When conduction electrons in ZrSrN₂ (R3̄m, #166) is calculated with HSE06+SOC, the highest power factor over relaxation time (300 K) is 9.8 ×10¹⁰ W/(m K² s), the highest power factor over relaxation time (600 K) is 27 ×10¹⁰ W/(m K² s) and the highest power factor over relaxation time (900 K) is 48 ×10¹⁰ W/(m K² s).

We ran r²SCAN+SOC on conduction electrons in GaInCu₂Se₄ (I4̄, #82) (remark: The undoped crystal's own electrons and holes change the coefficient by 10 μV/K or more up to 10¹⁸ per cm³ at 600 K and up to 10¹⁹ at 900 K, and the second set's often at heavier doping and lower temperature too. Those values hang on the gap, and on giving electrons and holes the same relaxation time. r2SCAN usually makes a gap too narrow. HSE06 gives these bands a gap of 1.03 eV) and found that its highest power factor over relaxation time (300 K) is 0.82 ×10¹⁰ W/(m K² s), its highest power factor over relaxation time (600 K) is 2.4 ×10¹⁰ W/(m K² s) and its highest power factor over relaxation time (900 K) is 4.6 ×10¹⁰ W/(m K² s).

When p-type transport in ReLa₂O₅ (I4/m, #87) is calculated with HSE06+SOC, the highest power factor over relaxation time (300 K) is 14 ×10¹⁰ W/(m K² s), the highest power factor over relaxation time (600 K) is 18 ×10¹⁰ W/(m K² s) and the highest power factor over relaxation time (900 K) is 19 ×10¹⁰ W/(m K² s).

When holes in Ba3(BO3)As (P63/mmc) is calculated with HSE06+SOC, the highest power factor over relaxation time (300 K) is 25 ×10¹⁰ W/(m K² s) and the highest power factor over relaxation time (600 K) is 40 ×10¹⁰ W/(m K² s).

We ran r²SCAN+SOC on p-type transport in GaIn₂As₃ (I4̄m2, #119) (remark: The undoped crystal's own electrons and holes change the coefficient by 10 μV/K or more up to 10¹⁹ per cm³ at 600 K and up to 10¹⁹ at 900 K, and the second set's often at heavier doping and lower temperature too. Those values, of which some even have their sign reversed, hang on the gap, and on giving electrons and holes the same relaxation time. r2SCAN usually makes a gap too narrow. HSE06 gives these bands a gap of 0.49 eV) and found that its highest power factor over relaxation time (with a coefficient of at least 100 microvolt per K, 300 K) is 5.8 ×10¹⁰ W/(m K² s) and its highest power factor over relaxation time (with a coefficient of at least 100 microvolt per K, 600 K) is 25 ×10¹⁰ W/(m K² s).

We ran r²SCAN+SOC on holes in SrBiSbO6 (P-31c) (remark: The holes are so heavy that they may hop rather than move in bands, which the calculation assumes) and found that its highest power factor over relaxation time (300 K) is 11 ×10¹⁰ W/(m K² s), its highest power factor over relaxation time (600 K) is 14 ×10¹⁰ W/(m K² s) and its highest power factor over relaxation time (900 K) is 13 ×10¹⁰ W/(m K² s).

We ran HSE06+SOC on p-type transport in wurtz-stannite GaCd₂AgS₄ and found that its highest power factor over relaxation time (300 K) is 9.0 ×10¹⁰ W/(m K² s), its highest power factor over relaxation time (600 K) is 22 ×10¹⁰ W/(m K² s) and its highest power factor over relaxation time (900 K) is 32 ×10¹⁰ W/(m K² s).

We ran HSE06 on p-type transport in Ta₂NdRbO₇ (P4/mmm, #123) and found that its highest power factor over relaxation time (300 K) is 11 ×10¹⁰ W/(m K² s), its highest power factor over relaxation time (600 K) is 31 ×10¹⁰ W/(m K² s) and its highest power factor over relaxation time (900 K) is 46 ×10¹⁰ W/(m K² s).